{"compound": "BeSnAsP", "space_group": "I212121", "system": "Sn vacancy", "method": "DFT-HSE06", "transition level above valence band (+1/0) [eV]": 0.16, "transition level below conduction band (+1/0) [eV]": 1.22}
{"compound": "cubic Nb3Mo", "space_group": "No. 225", "method": "DFT-r2SCAN", "root-mean-square Fermi velocity [10⁵ m/s]": 6.75, "plasma frequency along a [eV]": 8.55, "plasma frequency along b [eV]": 8.55, "plasma frequency along c [eV]": 8.55}
{"compound": "hexagonal Mg2IrIn3", "space_group": "No. 194", "method": "DFT-r2SCAN", "wavelength (dip in reflectance) [nm]": 610, "reflectance (dip in reflectance) [%]": 54}
{"compound": "Si3N4(0001) (P6_3/m)/Bi2Te3(0001) (R-3m) interface", "method": "r²SCAN+rVV10", "work of separation [J/m²]": 0.864, "shortest distance across [Å]": 2.65, "interface dipole [eV]": 1.67}
{"compound": "monoclinic HgInVCl6", "space_group": "No. 5", "method": "r²SCAN+U+rVV10 shifted to the HSE06 gap", "calculated onset above band gap [eV]": 0.05, "onset of direct absorption at 10 per μm [eV]": 1.45, "direct absorption at 589 nm [per μm]": 0.00, "efficiency of an ideal solar cell 0.5 μm thick by direct absorption [%]": 15.9}
{"compound": "Mn5PtNi6", "space_group": "Pmmm", "system": "neutral Ni vacancy (next to 6 Mn, 4 Ni and 2 Pt), 24-atom cell, from the pure elements", "method": "DFT-PBEsol", "formation energy [eV]": 1.63}
{"compound": "CrAsO4", "space_group": "Cmmm", "method": "r²SCAN+U", "electron density of states mass [m_e]": 0.67, "effective density of conduction states at 300 K [per cm³]": 1.4e+19, "distance to the next conduction band of its spin [eV]": 1.45, "hole mass [m_e]": 2.5, "hole density of states mass [m_e]": 2.3, "effective density of valence states at 300 K [per cm³]": 8.8e+19}
{"compound": "rhombohedral CoTcF6", "space_group": "No. 148", "method": "r²SCAN+U shifted to the HSE06 gap", "refractive index at long wavelengths": 1.65, "electronic permittivity": 2.71, "refractive index at 589 nm": 1.67, "birefringence at long wavelengths": 0.012, "birefringence at 589 nm": 0.014, "Abbe number": 36}